First-principles data

anhydrite (calcium sulphate) (Cmcm); r2SCAN+rVV10; K0: 73 GPa; vs lab value: bulk modulus = 54 GPa (anhydrite)
La4RhLi3 (Pmm2), lattice fixed to that of La4RhCu3; GGA-PBEsol; K0: 38 GPa